DFT results

Sm2O2(CN2) (space group P-3m1); r²SCAN; n(Sm 5d) per atom summed over filled states: 1.3; normalized first moment of the occupied Sm 5d projected density of states about the VBM: -2.70 eV; n(C 2p) per atom summed over filled states: 1.9; normalized first moment of the occupied C 2p projected density of states about the VBM: -4.48 eV; n(O 2p) per atom summed over filled states: 4.8; normalized first moment of the occupied O 2p projected density of states about the VBM: -1.97 eV
Mn2In2O7 (space group Fd-3m); r2SCAN+U; valence band effective density of states N_v at 300 K: 1.4e+21 cm⁻³; energy separation to the next valence band of the same spin: 0.00 eV; energy separation between the spin-up and spin-down valence-band maxima: 0.00 eV
Sr2NiRh3O8 (space group R-3m); r²SCAN; net spin moment: 0.0 μB per atom
C12H12CdCl2N2O2 (space group P-1), Cd vacancy; HSE (remark: further charges may be stable); (2+/0) thermodynamic transition level above the valence band edge: 1.02 eV; (2+/0) thermodynamic transition level below the conduction band edge: 2.62 eV; (0/2-) thermodynamic transition level above the valence band edge: 2.25 eV; (0/2-) thermodynamic transition level below the conduction band edge: 1.39 eV
NbMn4Rh (space group F-43m); r²SCAN; reflectivity at 450 nm: 56 %; reflectivity at 550 nm: 58 %; reflectivity at 633 nm: 61 %; reflectivity at 650 nm: 61 %
SrGa3Sn (space group Imm2); r²SCAN; incompressibility: 52 GPa
Ag4Au2Bi3 (space group C2/m); r²SCAN; spectral extent of optical hyperbolicity: 0.00 eV; average imaginary part of the interband relative permittivity (800–2500 nm): 48
K3SbSe3 (space group P213), at 300 K; r2SCAN+rVV10; third- to second-order force ratio F_3/F_2 in percent at classical thermal displacements: 27; four-phonon share of heat-carrying phonon scattering in per cent: 10; percentage contribution of tunneling to thermal conductivity: 31
Ru3V/zirconia gate stack; r²SCAN (remark: a learned potential made the glass); separated-electrode WF: 4.181 eV; work per unit area to separate the interface without relaxation: 2.476 J/m^2
Sr2RhIr3Ga4 (space group P-4m2); r²SCAN; DOS(E_F): 0.35 per eV per atom
ZrTi2Sb (space group P42/mmc), (112)-oriented surface; r²SCAN; surface energy σ: 1.4 J/m^2
TlMnSn2Cl8 (space group P-1); r2SCAN+U+rVV10 shifted to the HSE06 gap; calculated E_onset − E_g: 0.17 eV; threshold energy for direct absorption of 10 per micrometer: 2.46 eV; absorption coefficient at 589 nm from direct transitions: 8.1 per μm; ideal solar cell efficiency for a 0.5 μm thick absorber with direct absorption only: 26.8 %